{"formula": "Ba2TaWO6", "sg": "Fm-3m", "case": "calculated at 300 K", "xc": "r2SCAN+U", "50% thermal conductivity accumulation frequency at 100 nm grain size [cm-1]": 126, "90% thermal conductivity accumulation frequency at 100 nm grain size [cm-1]": 297}
{"formula": "face-centered cubic Pa", "xc": "r²SCAN", "optical reflectivity R at 450 nm [%]": 71, "optical reflectivity R at 550 nm [%]": 70, "optical reflectivity R at 633 nm [%]": 72, "optical reflectivity R at 650 nm [%]": 73}
{"formula": "RbPrCr2O8", "sg": "P-3m1", "xc": "r²SCAN", "basal-plane hole effective mass [m₀]": 3.2, "effective mass of holes in the c direction [m₀]": 34}
{"formula": "Sc3In2AgSe8", "sg": "R3m", "xc": "r²SCAN", "V/N [Å^3/atom]": 25.7}
{"formula": "RuN3O3Br", "sg": "P63mc", "xc": "rVV10", "remark": "doubtful", "electron effective mass m* [m₀]": 7.13}
{"formula": "Ba2CaMg", "sg": "P4/mmm", "xc": "r²SCAN", "average Ba Bader charge [e]": 0.79, "average Ca Bader charge [e]": -0.43, "average Mg Bader charge [e]": -1.15}
{"formula": "Sc2TiN3", "sg": "I4/mmm", "xc": "r²SCAN", "plasma frequency [eV]": 5.0, "rms Fermi velocity √⟨v_F²⟩ [×10⁶ m/s]": 0.68, "DOS at EF summed over both spin channels [per eV per atom]": 0.22, "electron-phonon interaction constant λel-ph": 0.44, "transport EPC parameter": 0.57, "energy below which phonons contribute 50% of the transport coupling constant λtr [meV]": 33}
{"formula": "LaTa3O9", "sg": "Pnma", "case": "neutral La_{i} center, simulation box of 52 atoms", "xc": "r²SCAN", "maximum atomic displacement in the host lattice [Å]": 0.958}
{"formula": "V2ReMn", "sg": "P4/mmm", "xc": "Meep, on r2SCAN", "wire-grid polarisation extinction ratio for 365 nm light [dB]": 45.2, "wire-grid transmission for the passed polarisation at 365 nm [%]": 61}
{"formula": "Ba2Ag4Ga3Ge", "sg": "P-4m2", "xc": "r²SCAN", "resistivity–mean free path product along the worst axis [×10⁻¹⁶ Ω m²]": 44.3}
{"formula": "CaAl12Si4O27 (11-22) surface", "sg": "P-3", "case": "top layer O (out of 3 O), then half a plane of O, 2 O (out of 3 O) and O, from the bulk band edges", "xc": "r²SCAN", "VBM depth below vacuum [eV]": 8.11}
{"formula": "Bi6HfO8(PO4)2", "sg": "C2", "xc": "r²SCAN", "elastic modulus c46 [GPa]": 1.8}
{"formula": "La3Rh2", "sg": "R-3", "xc": "r²SCAN", "net magnetic moment μ [μ_B/atom]": 0.04}
{"formula": "K2ScNp3O12", "sg": "C2/m", "xc": "r2SCAN+U", "net magnetic moment μ [μ_B/atom]": 0.00}
{"formula": "Ag6TaVSe8", "sg": "P-4m2", "xc": "r2SCAN+rVV10", "4p orbital population per Se atom (occupied states)": 4.6, "centroid of the occupied Se 4p PDOS (E_VBM = 0) [eV]": -3.04}
{"formula": "Ti5Mn4Ir", "sg": "P4/mmm", "xc": "r²SCAN", "unscreened plasma frequency [eV]": 3.41, "root mean square (RMS) electron velocity on the Fermi surface [×10⁵ m/s]": 3.01, "ρ0λ product [×10⁻¹⁶ Ω m²]": 14.4, "lowest free-carrier plasma energy [eV]": 1.73, "maximum plasma energy ħω_p [eV]": 4.00, "figure of merit ρλ along the optimal transport axis [×10⁻¹⁶ Ω m²]": 10.5}
{"formula": "ordered ZnSn0.5Si0.5O3", "sg": "R3", "case": "(11-20) plane strained biaxially by +2.4%", "xc": "rigid-ion Morse (force field)", "strain energy per atom [meV/atom]": 12.12, "mean in-plane stress (negative in compression) [GPa]": 7.683}
{"formula": "C2H6N4NaO4P", "sg": "C2/c", "xc": "r2SCAN+rVV10 shifted to the HSE06 gap", "long-wavelength refractive index": 1.61, "optical dielectric constant": 2.59, "index of refraction at 589 nm": 1.63, "Δn (long-wavelength limit)": 0.083, "optical birefringence at 589 nm": 0.088, "reciprocal dispersive power": 54}
{"formula": "NaBeSb", "sg": "P-6m2", "xc": "PET-OMAD-S (machine-learned potential)", "remark": "without LO-TO splitting", "highest phonon wavenumber at q = 0 (without LO–TO splitting) [cm-1]": 529}
{"formula": "NiAlGe (110) surface", "sg": "F-43m", "case": "3.9 Å thick film", "xc": "r2SCAN+rVV10", "DOS near EF (about ±0.2 eV) [states/eV per atom]": 0.429}
{"formula": "Ta2VO6", "sg": "C2/m", "xc": "r2SCAN+U", "formation enthalpy [eV per atom]": -2.94}
{"formula": "Rb3Pr2SmSe6", "sg": "C2/m", "xc": "r2SCAN+rVV10", "energy spacing of the two uppermost valence bands [eV]": 0.00}
{"formula": "monoclinic HfO2", "sg": "P21/c", "case": "Mn_{i} center", "xc": "r2SCAN with HSE06 band edges", "remark": "further charges may be stable", "zero-phonon line for electron capture in charge state +3 [eV]": 3.53, "reorganization energy for electron capture by the q = +3 defect [eV]": 1.09, "average phonon energy for electron capture in charge state +3 [meV]": 58, "Huang–Rhys factor S (lower bound, electron capture, q = +3)": 18.7, "classical electron capture barrier for charge state +3 [eV]": 1.36, "free-to-bound emission peak (radiative electron capture, initial q = +3) [eV]": 2.44}
{"formula": "AuIn5Te8", "sg": "C2", "case": "at 300 K", "xc": "r2SCAN+rVV10", "third- to second-order force ratio F3/F2 in percent at classical thermal displacements": 21, "percentage share of four-phonon interactions in the scattering of heat-conducting phonons": 22, "percentage of κ_lat carried by phonon coherences": 9}